Simulation summary

Formula	Symmetry	System	Method	Remark	Result
Ni(SeO₃)₂	P2₁/c, monoclinic	-	r2SCAN+U	-	elastic modulus c44 67.4 GPa; elastic modulus c55 46.2 GPa; elastic modulus c66 30.9 GPa; elastic modulus c15 9.0 GPa; elastic modulus c25 2.9 GPa; elastic modulus c35 3.0 GPa
HfSi₃C₄	P-4m2, tetragonal	in the TiSi₃C₄ lattice	GGA-PBEsol	doubtful	average electronic part of the relative permittivity 9.757; isotropically averaged refractive index n(λ → ∞) 3.124
SrMnO₂I	Cmcm, orthorhombic	-	r2SCAN with spin–orbit coupling	-	magnetic anisotropy energy density 0.89 MJ/m³; magneto-crystalline anisotropy energy E_MCA 0.60 meV per magnetic atom
hexagonal Gd₂O₃	P-3m1, trigonal	-	optB88-vdW+U	-	largest on-site spin moment 6.837 μB
Co₂MnNiB₂	Fmm2, orthorhombic	+0.75% shear deformation between [001] and [100]	MACE-MPA-0 (machine-learned potential)	-	lowest q = 0 optical phonon frequency ν_opt (minus sign if imaginary) 138.4 1/cm
Zn5SnS5Se	Pm	-	GGA-PBEsol	-	Zn-site bond length averaged over the 6 nearest neighbours 2.794 Å
SrZn₂Te₃	Cc, monoclinic	-	DD-RSH-CAM with spin-orbit coupling	-	calculated smallest vertical gap relative to the band gap Eg, both from DD-RSH-CAM 0.05 eV
In₄PAs₃	Pm, monoclinic	-	r²SCAN	-	ρ_calc 5.340 g/cm³; mean nearest-neighbour (NN) spacing 2.603 Å; lattice parameter along the a axis 7.023 Å; lattice parameter b 4.277 Å; c 7.402 Å; ∠(a, c) of the conventional cell 90.01 °